Bi3Se4 (R-3m), at 300 K; r²SCAN+rVV10; median heat-carrier MFP: 9.3 nm; median speed of heat-carrying phonons: 1.3 km/s; median relaxation time τ of the heat carriers: 6.1 ps
tetragonal copper zinc aluminum sulfide (CuZn2AlS4) (No. 121), T = 300 K; r2SCAN; median heat-carrier MFP: 270 nm; median speed of heat-carrying phonons: 3.0 km/s; median relaxation time τ of the heat carriers: 80 ps
triclinic CuMn2(PO4)3 (No. 2), T = 300 K; r²SCAN+U; median heat-carrier MFP: 1.9 nm; median speed of heat-carrying phonons: 2.0 km/s; median relaxation time τ of the heat carriers: 1.1 ps
ordered Hf0.5Zr0.5O2 (No. 2), T = 300 K; r2SCAN; median heat-carrier MFP: 36 nm; median speed of heat-carrying phonons: 3.2 km/s; median relaxation time τ of the heat carriers: 11 ps
orthorhombic yttrium molybdenum boride (YMoB4) (No. 55), T = 600 K; r2SCAN; median heat-carrier MFP: 79 nm; median speed of heat-carrying phonons: 5.0 km/s; median relaxation time τ of the heat carriers: 16 ps
trigonal BiSnSbO6 (No. 163), T = 600 K; r2SCAN; median heat-carrier MFP: 9.1 nm; median speed of heat-carrying phonons: 2.4 km/s; median relaxation time τ of the heat carriers: 4.6 ps
trigonal scandium carbide (Sc2C) (No. 164), T = 300 K; r2SCAN; median heat-carrier MFP: 62 nm; median speed of heat-carrying phonons: 4.3 km/s; median relaxation time τ of the heat carriers: 13 ps
Na3ScBr6 (P-31c), at 300 K; r²SCAN+rVV10; median heat-carrier MFP: 11 nm; median speed of heat-carrying phonons: 1.3 km/s; median relaxation time τ of the heat carriers: 9.0 ps
Sr3Cr(BO3)3 (R-3), at 600 K; r²SCAN+U; median heat-carrier MFP: 14 nm; median speed of heat-carrying phonons: 3.3 km/s; median relaxation time τ of the heat carriers: 3.9 ps
γ-TiCu (P4/nmm), at 600 K; r2SCAN; median heat-carrier MFP: 7.5 nm; median speed of heat-carrying phonons: 2.7 km/s; median relaxation time τ of the heat carriers: 2.6 ps
Ba2GaTaO6 (Fm-3m), at 300 K; r2SCAN; median heat-carrier MFP: 22 nm; median speed of heat-carrying phonons: 3.0 km/s; median relaxation time τ of the heat carriers: 8.3 ps
Nb2AlC MAX phase (P63/mmc), at 300 K; r2SCAN; median heat-carrier MFP: 62 nm; median speed of heat-carrying phonons: 2.9 km/s; median relaxation time τ of the heat carriers: 23 ps
tetragonal nickel aluminum chromium oxide (NiAlCrO4) (No. 91), T = 600 K; r²SCAN+U; median heat-carrier MFP: 85 nm; median speed of heat-carrying phonons: 4.4 km/s; median relaxation time τ of the heat carriers: 18 ps
hexagonal vanadium sulfide (V3S4) (No. 176), T = 600 K; r2SCAN; median heat-carrier MFP: 18 nm; median speed of heat-carrying phonons: 3.0 km/s; median relaxation time τ of the heat carriers: 6.2 ps
triclinic magnesium titanium nitride (Mg4TiN4) (No. 2), T = 600 K; r2SCAN; median heat-carrier MFP: 19 nm; median speed of heat-carrying phonons: 4.9 km/s; median relaxation time τ of the heat carriers: 3.5 ps
orthorhombic strontium indium arsenide (Sr3In2As4) (No. 58), T = 300 K; r²SCAN+rVV10; median heat-carrier MFP: 29 nm; median speed of heat-carrying phonons: 2.0 km/s; median relaxation time τ of the heat carriers: 12 ps
hexagonal LaSiO3F (No. 190), T = 300 K; r2SCAN; median heat-carrier MFP: 21 nm; median speed of heat-carrying phonons: 2.7 km/s; median relaxation time τ of the heat carriers: 6.3 ps
orthorhombic copper zinc rhodium oxide (CuZnRhO4) (No. 74), T = 300 K; r2SCAN; median heat-carrier MFP: 170 nm; median speed of heat-carrying phonons: 3.3 km/s; median relaxation time τ of the heat carriers: 40 ps
monoclinic Na5GeP3 (No. 14), T = 300 K; r2SCAN; median heat-carrier MFP: 6.4 nm; median speed of heat-carrying phonons: 2.3 km/s; median relaxation time τ of the heat carriers: 2.5 ps
triclinic zinc nickel oxide (ZnNi9O10) (No. 2), T = 300 K; r²SCAN+U; median heat-carrier MFP: 88 nm; median speed of heat-carrying phonons: 3.6 km/s; median relaxation time τ of the heat carriers: 22 ps
Ba3AlSb3 (Cmce), at 300 K; r²SCAN+rVV10; median heat-carrier MFP: 24 nm; median speed of heat-carrying phonons: 1.6 km/s; median relaxation time τ of the heat carriers: 13 ps
triclinic Ca2AlTiSi2O9F (No. 1), T = 600 K; r2SCAN; median heat-carrier MFP: 2.7 nm; median speed of heat-carrying phonons: 3.4 km/s; median relaxation time τ of the heat carriers: 0.78 ps
Sr2SeS (R-3m), at 600 K; r²SCAN+rVV10; median heat-carrier MFP: 17 nm; median speed of heat-carrying phonons: 2.3 km/s; median relaxation time τ of the heat carriers: 6.6 ps
hexagonal intermetallic WAl5 (No. 182), T = 300 K; r2SCAN; median heat-carrier MFP: 41 nm; median speed of heat-carrying phonons: 3.7 km/s; median relaxation time τ of the heat carriers: 11 ps